First-principles data

r2SCAN meta-GGA predicts that Sr2BiTaO6 (I4/m, No. 87) has a unit cell volume (Z = 2) of 295.8 Å³.
r2SCAN meta-GGA predicts that α-phosphorus(V) nitride (C2/c, No. 15) has a unit cell volume of 394.2 Å³, a number of atoms in the cell of 32 and a volume per atom of 12.32 Å³.
r²SCAN+rVV10 predicts that ZrTaV2Se6 (Pmc21) has a unit cell volume (40 atoms) of 830.4 Å³.
DFT (PBE) gives SrMgNi (Pnma, No. 62) a unit cell volume (Z = 4) of 285.4 Å³.